Calculated properties

MACE-MPA-0 (machine-learned potential) gives the Ti_Ge^{0} defect in TiGeO4 (P21212) (supercell size: 24 atoms, reference: pure elements) a defect formation enthalpy ΔH_f of -4.3 eV.
PBEsol predicts that a neutral Ba-on-K antisite in K2BaMo2O8 (R-3m) (26-atom cell, from the pure elements) has a defect formation enthalpy ΔH_f of -0.8 eV.
r2SCAN gives the Vac_Rh^{0} defect in BaMgRhIn3 (Pmma) (Rh-rich regime) a defect formation enthalpy ΔH_f of 1.6 eV.
PET-OMat-S (machine-learned potential) predicts that a neutral Se vacancy (next to 2 Mg, 3 Na and 1 Zr) in Na2MgZrSe4 (P2/m) (32-atom cell, from the pure elements) has a defect formation enthalpy ΔH_f of 2.6 eV.
OFR2 predicts that the B_i^{0} defect in MgAu2Sn (P4/mmm) (supercell size: 32 atoms, reference: pure elements) (remark: doubtful: it includes the strain energy of another functional's geometry) has a defect formation enthalpy ΔH_f of 2.0 eV.
SOGGA gives the Vac_In^{0} defect (next to 12 Cu and 4 In) in Cu8In3Sn (P3m1) (supercell size: 36 atoms, reference: pure elements) (remark: doubtful: it includes the strain energy of another functional's geometry) a defect formation enthalpy ΔH_f of 0.8 eV.
r2SCAN gives the Vac_O^{0} defect in Ca7Y5Os4O24 (P1) (O-rich regime) a defect formation enthalpy ΔH_f of 5.0 eV.
r2SCAN gives the Vac_O^{0} defect in Sr6HfO8 (Fm-3m) (Wyckoff position 24e at (0.21, 0, 0), O-rich limit) a defect formation enthalpy ΔH_f of 6.8 eV.